Computed values

formula, symmetry, method, result
VHfCN, #119, DFT (r2SCAN), volume of the unit cell (Z = 4) 169.6 Å³; volume per atom 10.60 Å³
K3SnBS5, #8, r2SCAN+rVV10, volume of the unit cell 565.6 Å³; number of atoms in the cell 20
Ag4Mg5Tl, P4/mmm, DFT (r2SCAN), conventional cell volume 191.5 Å³; number of formula units Z 1
Al2HfS5, R3m, r2SCAN+rVV10, "unit cell volume (hexagonal axes, Z = 6) 996.0 Å³"